Crystal & Symmetry & Method & Remark & Result & observed \\
\hline
Al$_4$GaSb$_5$ & Imm2, #44 & r2SCAN & - & κ$_{lat}$ along the a axis at 300 K from the phonon Boltzmann equation in r2SCAN 43.37 W/mK; lattice thermal cond. κ$_{latt}$ ∥ b (T = 300 K, r2SCAN, Boltzmann eq.) 33.20 W/mK; lattice contribution to the c-axis thermal conductivity at 300 K from Boltzmann transport theory at the r2SCAN level 37.49 W/mK; κ-weighted median phonon MFP (r2SCAN, BTE, 300 K) 655.4 nm; Tr(κ$_L$)/3 of the isotopically pure material at 300 K (BTE, r2SCAN functional) 38.87 W/mK; four-phonon scattering fraction for heat-carrying modes at 300 K from the Boltzmann transport equation with r2SCAN 15.0 % & - \\
SmNaSe$_2$ & R$\bar{3}$m, #166 & r2SCAN & - & κ$_{lat}$ along the a axis at 300 K from the phonon Boltzmann equation in r2SCAN 4.10 W/mK; lattice thermal cond. κ$_{latt}$ ∥ b (T = 300 K, r2SCAN, Boltzmann eq.) 4.10 W/mK; lattice contribution to the c-axis thermal conductivity at 300 K from Boltzmann transport theory at the r2SCAN level 1.31 W/mK; κ-weighted median phonon MFP (r2SCAN, BTE, 300 K) 17.6 nm; Tr(κ$_L$)/3 of the isotopically pure material at 300 K (BTE, r2SCAN functional) 3.27 W/mK; four-phonon scattering fraction for heat-carrying modes at 300 K from the Boltzmann transport equation with r2SCAN 13.0 % & - \\
zinc blende BeS & - & r2SCAN & - & κ$_{lat}$ along the a axis at 300 K from the phonon Boltzmann equation in r2SCAN 149.96 W/mK; lattice thermal cond. κ$_{latt}$ ∥ b (T = 300 K, r2SCAN, Boltzmann eq.) 149.96 W/mK; lattice contribution to the c-axis thermal conductivity at 300 K from Boltzmann transport theory at the r2SCAN level 149.96 W/mK; κ-weighted median phonon MFP (r2SCAN, BTE, 300 K) 153.5 nm; Tr(κ$_L$)/3 of the isotopically pure material at 300 K (BTE, r2SCAN functional) 162.59 W/mK; four-phonon scattering fraction for heat-carrying modes at 300 K from the Boltzmann transport equation with r2SCAN 5.2 % & - \\
kesterite Cu2ZnSnSe4 & I-4 & r2SCAN & without scattering by electrons & κ$_{lat}$ along the a axis at 300 K from the phonon Boltzmann equation in r2SCAN 7.14 W/mK; lattice thermal cond. κ$_{latt}$ ∥ b (T = 300 K, r2SCAN, Boltzmann eq.) 7.14 W/mK; lattice contribution to the c-axis thermal conductivity at 300 K from Boltzmann transport theory at the r2SCAN level 7.48 W/mK; Tr(κ$_L$)/3 of the isotopically pure material at 300 K (BTE, r2SCAN functional) 7.32 W/mK; lattice thermal conductivity along the most conductive direction at 300 K (BTE, r2SCAN) 7.48 W/mK & thermal conductivity 3.2 W/(m K) \\